Computed values

CsPb2InSe4 (Cmcm, #63); r2SCAN+rVV10; volume of the unit cell (32 atoms): 1038 Å³